Simulation summary

crystal  space group  case  method  remark  result  observed
kesterite copper cadmium germanium selenide  -  -  PBEsol  -  lowest zone-center optical phonon frequency (negative if imaginary) 51.35 cm⁻¹  -
AgAuBr4  C2/c  -  r²SCAN+rVV10  -  effective mass of holes in the b direction 0.80 m_0; mh* (5° from c*) 1.3 m_0; valence-band hole effective mass at an angle of 5° to a 3.0 m_0  -
anti-PbO-type cobalt monoselenide  -  -  r²SCAN+rVV10  -  ρ 6.23 g/cm^3  CoSe (NiAs type, P63/mmc): density 7.65 g/cm³
InMg₂Sr₅  No. 55  -  r2SCAN  metallic, and in good metals electrons carry most of the heat  Pugh's ratio B/G 1.68; longitudinal wave speed cL 3.28 km s⁻¹; shear-wave speed cs 1.89 km s⁻¹; average acoustic velocity 2.10 km s⁻¹; Debye temperature (ΘD) 182 K; amorphous limit of the lattice thermal conductivity 0.33 W m⁻¹ K⁻¹  -
Ta12O29(AsO4)  C2  -  r2SCAN  -  density of electronic states at εF 0.17 per eV per atom  -
Sc2Zn3Al  Fmmm  -  r2SCAN  -  dNN(Zn–Zn) 2.49 Å; Zn–Al nearest-neighbor distance 2.52 Å; Sc–Zn nearest-neighbor distance 2.95 Å; Sc–Al nearest-neighbor distance 2.98 Å  -
V₃BiSr₂O₁₁  No. 2  nitrogen-on-oxygen substitution (N_O), most favourable growth environment for this defect, position 2i, (x, y, z) = (0.47, 0.66, 0.41)  r²SCAN with HSE06 band edges  -  formation energy at the VBM for charge state +3 -1.15 eV; formation energy at the VBM for charge state +2 -0.27 eV; formation energy at the VBM for charge state +1 1.24 eV; formation energy at the VBM for charge state 0 3.56 eV; formation energy at the VBM for charge state -1 4.78 eV  -
ytterbium dititanate (Yb₂Ti₂O₇)  No. 227  -  r2SCAN  -  density of states effective mass for electrons 7.4 m_0; effective conduction band density of states (300 K) 5.1e+20 per cm³; energy distance to the next-lowest conduction band with the same spin orientation 0.00 eV; E_CBM(opposite spin) − E_CBM 2.29 eV; hole effective mass 2.6 m_0; effective hole mass for density of states calculations 3.2 m_0  -
BiZn₃Ca₃P₂H₃  No. 146  -  PBEsol  -  low-frequency dielectric constant 20.5  -
MnTl₃Br₆  No. 2  -  r²SCAN+U+rVV10  -  spacing between the uppermost valence band and the next one of like spin 0.05 eV  -
Zn₃Be₃SeTe₅  No. 156  -  r2SCAN  -  mh* (harmonic average over directions) 0.363 m_0  -
AcCe₂Na₃Te₆  No. 12  -  r²SCAN+rVV10  -  net magnetization 0.00 μB/atom  -
double perovskite OsYSr₂O₆  -  -  r2SCAN  -  mean atomic spin moment of osmium including its induced spin density 2.89 Bohr magnetons  -
PaCrSr₂S₆  No. 14  -  r2SCAN  -  maximum spin moment within an atomic sphere 2.71 Bohr magnetons; average spin splitting in the highest 1 eV of occupied states 0.024 eV; mean spin splitting ⟨ΔEs⟩ of the empty bands (lowest 1 eV) 0.010 eV; total energy of the lowest non-AM ordering minus that of the lowest AM ordering 1.4 meV per magnetic atom  -
Pd₄₈BP₁₅  No. 8  -  PBEsol  -  atomic volume 14.2 Å3/atom  -
FeLiK₂Cl₆  No. 225  -  r²SCAN+U  -  distance to the convex hull 9 meV atom⁻¹; ρ 2.46 g/cm^3  -
TlCu2Te2  I4/mmm  (103) surface  r²SCAN+rVV10  -  surface formation energy 0.38 J m-2  -
strontium metatantalate (SrTa₂O₆)  No. 162  -  r2SCAN  without LO-TO splitting  ω_max(Γ) 768 cm⁻¹  -
Mg₂ScLaLi₂Sb₄  No. 164  -  r2SCAN  -  ρ 4.56 g/cm^3; E_hull (compound itself excluded from the hull) 75 meV atom⁻¹; cohesion energy 3.35 eV atom⁻¹; density of states at the Fermi level 0.05 per eV per atom  -
Cu₂Sr₃Si₃  No. 63  -  r2SCAN  -  ρλ along the worst axis 75.5 ×10⁻¹⁶ Ω m²  -
HfNbGaC  P-3m1  -  r2SCAN  metallic, and in good metals electrons carry most of the heat  electronic part of the thermal conductivity at 300 K derived from the electrical resistivity via the W–F law 18 W m⁻¹ K⁻¹; Pugh's ratio B/G 1.45; longitudinal wave speed cL 5.78 km s⁻¹; shear-wave speed cs 3.46 km s⁻¹; average acoustic velocity 3.83 km s⁻¹; Debye temperature (ΘD) 459 K; amorphous limit of the lattice thermal conductivity 1.1 W m⁻¹ K⁻¹  -
ScKFr₂F₆  No. 225  -  r2SCAN  -  density of states effective mass for electrons 0.42 m_0; effective conduction band density of states (300 K) 6.7e+18 per cm³; energy separation between the two lowest conduction bands 0.25 eV; hole effective mass 17 m_0; effective hole mass for density of states calculations 41 m_0; hole effective density of states (Nv) at 300 K 6.5e+21 per cm³  -
Gd₃Sb₅O₁₂  No. 217  -  r2SCAN  -  G-modulus 44.9 GPa; E-modulus 110 GPa; lateral contraction ratio ν 0.23; ρ 6.55 g/cm^3; bulk modulus B 68.3 GPa; universal elastic anisotropy (AU) 0.08  -
Ge3C  C2/m  -  r²SCAN+D3(BJ)  doubtful: it includes the strain energy of another functional's geometry  formation energy from the elements 0.40 eV atom⁻¹  -